First-principles data

With r2SCAN, we obtain for Ge<sub>3</sub>PdPt<sub>5</sub> [No. 38] a volume of the unit cell of 276.9 Å³, a number of formula units Z of 2 and a volume per atom of 15.38 Å³.

With LDA, we obtain for silver(I) metaphosphate [No. 12] a unit cell volume (20 atoms) of 211.2 Å³.

With EAM (force field), we obtain for hcp metallic silver [No. 194] a cell volume (2 atoms) of 34.20 Å³.

Calculations on LiMn<sub>2</sub>S<sub>4</sub> [No. 227] with PBE yield a volume of the unit cell (Z = 8) of 956.7 Å³.

Calculations on CuS<sub>4</sub>TiZr [No. 74] with r2SCAN yield a unit cell volume (Z = 4) of 532.3 Å³ and a volume per atom of 19.01 Å³.

Calculations on FeMn<sub>3</sub> [No. 47] with r2SCAN yield a volume of the unit cell of 52.92 Å³ and a number of formula units Z of 1.

With r²SCAN+D3(BJ)-ATM, we obtain for C<sub>6</sub>Cl<sub>2</sub>F<sub>4</sub> [No. 14] a volume of the conventional unit cell of 366.5 Å³ and a number of formula units Z of 2.

With mBEEF, we obtain for HfWO4 [P-421m] a unit cell volume of 141.0 Å³, a number of formula units Z of 2 and a volume per atom of 11.75 Å³.

With PET-OMat-S+D3(BJ) (machine-learned potential), we obtain for Cs<sub>2</sub>PtSSe [No. 44] a unit cell volume of 301.0 Å³ and a number of atoms in the cell of 10.

Calculations on Ce<sub>2</sub>K<sub>2</sub>S<sub>6</sub>Ti [No. 12] with r²SCAN+rVV10 yield a unit cell volume of 601.9 Å³, a number of atoms in the cell of 22 and a volume per atom of 27.36 Å³.

Calculations on BrCl<sub>2</sub>CsGe [No. 8] with r2SCAN yield a unit-cell volume (Z = 2) of 336.2 Å³.

Calculations on S<sub>8</sub>Sn<sub>3</sub>Ti [No. 156] with r²SCAN+D3(BJ) yield a cell volume (12 atoms) of 265.9 Å³.

With MACE-MPA-0 (machine-learned potential), we obtain for Al<sub>2</sub>AsP [No. 156] a cell volume V of 88.24 Å³ and a number of formula units Z of 1.

Calculations on Mo<sub>2</sub>Na<sub>2</sub>O<sub>11</sub>Se<sub>2</sub> [No. 15] with r2SCAN yield a volume of the unit cell of 916.6 Å³, a number of atoms in the cell of 68 and a volume per atom of 13.48 Å³.

Calculations on NaNO2 [Imm2] with PBE+D3 yield a volume of the unit cell (Z = 2) of 108.4 Å³.

Calculations on AgNiRu<sub>3</sub> [No. 8] with PBEsol yield a unit cell volume of 135.2 Å³ and a number of atoms in the cell of 10.

Calculations on Hg<sub>4</sub>MgO<sub>5</sub> [No. 82] with PBEsol yield a volume of the unit cell of 324.0 Å³ and a number of formula units Z of 2.

Calculations on iron diboride [No. 62] with r²SCAN+rVV10 yield a unit-cell volume (Z = 4) of 84.60 Å³.

With PBEsol, we obtain for CdPdSi [No. 69] a volume of the conventional unit cell (Z = 8) of 400.2 Å³.

Calculations on TiSb2 [Pnma] with r2SCAN yield a volume of the conventional unit cell (Z = 4) of 263.5 Å³.

With r²SCAN+rVV10, we obtain for As<sub>2</sub>Se<sub>2</sub>Te [No. 14] a cell volume (20 atoms) of 552.4 Å³ and a volume per atom of 27.62 Å³.

With r²SCAN0, we obtain for orthorhombic dicalcium germanide a unit cell volume (12 atoms) of 334.7 Å³ and a volume per atom of 27.89 Å³.

Calculations on rock-salt scandium monosulphide [No. 225] with PET-MAD-S 1.6 (machine-learned potential) yield a volume of the unit cell of 141.6 Å³ and a number of atoms in the cell of 8.

Calculations on tungsten silicide [No. 69] with HSE06 yield a volume of the unit cell (12 atoms) of 160.3 Å³.